Calculated properties

Compound	Space group	Case	Method	Harmonic heat capacity at 298 K by a learned potential [J/(mol K)]	expt.
chalcopyrite LiGaTe2	-	-	a learned potential, harmonic, at constant volume, without any electrons' part, on a structure that the potential relaxed and DFT didn't	92.4	-
Ge2WSe7	P2, no. 3	-	PET-MAD, harmonic, at constant volume, on a structure that the potential relaxed and DFT didn't	234	-
NdZr3Ta2	P4/nmm	-	PET-OMat, harmonic, at constant volume, on a structure that the potential relaxed and DFT didn't	146.4	-
Mg3VN2Se2	Pca21, no. 29	-	PET-MAD, harmonic, at constant volume, on a structure that the potential relaxed and DFT didn't	165.6	-
Ba2Hf2(O2)F10	C2/m, no. 12	-	a learned potential, harmonic, at constant volume, on a structure that the potential relaxed and DFT didn't	336	-
Ru2VO7	P2/c	-	PET-OMat, harmonic, at constant volume, on a structure that the potential relaxed and DFT didn't	185	-
Pt8Si3B	Cm, no. 8	element: B	a learned potential, harmonic, at constant volume, on a structure that the potential relaxed and DFT didn't	269	-
TiTaN3	C2/m, no. 12	-	PET-MAD, harmonic, at constant volume, on a structure that the potential relaxed and DFT didn't	89.5	-
La3Si3Sb	Cmcm	-	PET-MAD, harmonic, at constant volume, on a structure that the potential relaxed and DFT didn't	165.9	-
NbCu4	Pmma	-	PET-MAD, harmonic, at constant volume, on a structure that the potential relaxed and DFT didn't	117.5	-
Ga4V2O11	P213, no. 198	-	a learned potential, harmonic, at constant volume, without any electrons' part, on a structure that the potential relaxed and DFT didn't	303	-
CaTi2NbIn2	P4/mmm	-	a learned potential, harmonic, at constant volume, without any electrons' part, on a structure that the potential relaxed and DFT didn't	142.2	-
Ta2OsC3	P-62m, no. 189	-	a learned potential, harmonic, at constant volume, without any electrons' part, on a structure that the potential relaxed and DFT didn't	105.6	-
HfO2	P21/m, no. 11	-	PET-MAD, harmonic, at constant volume, on a structure that the potential relaxed and DFT didn't	55.8	HfO2 (phase not stated): heat capacity = 60.25 J/(mol K) (298.15 K)
Sc2ZrO5	Cmcm	-	PET-MAD, harmonic, at constant volume, on a structure that the potential relaxed and DFT didn't	152.0	-
Rh4Zn3Sn	P4/mmm, no. 123	-	a learned potential, harmonic, at constant volume, without any electrons' part, on a structure that the potential relaxed and DFT didn't	188.0	-